Simulation summary

According to r²SCAN+rVV10, P6$_{3}$mc AlN(11$\bar{2}$0)/Im$\bar{3}$m Ta(100) (remark: an idealized interface; this method failed its lab check) has an inverse areal capacitance of the interface with ions free to relax of -1.0 m²/F and an extra SiO₂-equivalent thickness with electronic and lattice screening of -0.3 angstrom.